crystal & space group & case & functional & remark & result \\
\hline
RbZn2BO3Br2 & R32 & - & SevenNet-l3i5 (machine-learned potential) & - & volume 24.6 Å³/atom \\
Y-Sc-Al compound YSc$_3$Al$_8$ & R3m & - & r²SCAN & metallic, and in good metals electrons carry most of the heat & bulk over shear modulus 1.23; longitudinal sound speed 7.66 km/s; transverse sound speed 4.78 km/s; mean sound speed 5.27 km/s; Debye temperature 593 K; minimum lattice thermal conductivity 1.4 W/(m K) \\
Ag-Au-Zn compound AgAu$_2$Zn & P4/mmm & - & r²SCAN & - & volume 16.5 Å³/atom \\
InGa2Te3 & C2/m & - & r2SCAN+rVV10 & - & electron mass (along b) 0.18 m_e; electron mass (at 2° from a) 0.31 m_e; electron mass (at 2° from the normal to the ab plane) 1.0 m_e \\
S$_3$SeZn$_4$ & P$\bar{4}$3m & - & r2SCAN+rVV10 & - & volume 20.1 Å³/atom \\
BaCa$_2$CuO$_8$SiSn & P3 & - & GGA-PBEsol & - & net moment 0.07 μB/atom \\
magnesium thallium tin telluride MgTl$_2$SnTe$_4$ & I$\bar{4}$2m & neutral Sn vacancy defect (Vac$_\text{Sn}$), relative to the pure elements, supercell of 32 atoms & LAK & doubtful: it includes the strain energy of another functional's geometry & defect formation energy 2.58 eV \\
GePdRuSi & Pmn2$_1$ & - & GGA-PBEsol & - & lowest optical phonon at the zone centre (negative if imaginary) 93.13 cm⁻¹ \\
Pb-Bi compound Pb$_7$Bi$_2$ & P$\bar{3}$1m & - & PET-OMAD-S (machine-learned potential) & - & volume 30.1 Å³/atom \\
Br$_2$PbSe$_6$ & C2/m & - & HSE & - & calculated layer band gap 2.10 eV \\
INa$_3$O$_6$Rb$_2$ & C2/m & - & r²SCAN & - & energy of formation -1.37 eV/atom \\
LaPd2As2 & I4/mmm & - & r²SCAN & - & vibrational free energy (50 K) 20 meV/atom; vibrational free energy (100 K) 13 meV/atom; vibrational free energy (200 K) -15 meV/atom; vibrational free energy (298 K) -54 meV/atom; vibrational free energy (600 K) -219 meV/atom; vibrational free energy (1000 K) -498 meV/atom \\
Cl$_6$Ge$_2$LiNa & R3 & - & r2SCAN+rVV10 & - & electron density of states mass 5.2 m_e; effective density of conduction states at 300 K 3e+20 per cm³; distance to the next conduction band 0.00 eV; hole mass 1.6 m_e; hole density of states mass 1.5 m_e; effective density of valence states at 300 K 4.5e+19 per cm³ \\
melt-quenched amorphous Ge$_{15}$Se$_{75}$Te$_{10}$ & - & - & r2SCAN+rVV10 & a learned potential made the glass & density 4.399 g/cm³; Young's modulus 13.527 GPa; mean coordination 2.317; mean bond length 2.411 Å; formation energy -0.044 eV/atom \\
ScVO4 & P2/c & - & GGA-PBEsol & - & mean electron mass 2.98 m_e \\
rubidium silver uranium sulfide Rb$_2$AgU$_3$S$_8$ & Cm & - & r2SCAN+rVV10 & - & hole mass (along a) 1.0 m_e; hole mass (along b) 5.5 m_e \\